Calculated properties

Within the Bethe-Salpeter equation (on r2SCAN's bands), HgC4F6 (P-1) is found to have a total oscillator strength of the first bright exciton of 2.77 per nm³, a height of the lowest singlet exciton above the lowest triplet of 1411.8 meV, a binding energy of the lowest singlet exciton by the Bethe-Salpeter equation of 2.106 eV and a height of the first bright exciton above the lowest singlet of 615 meV.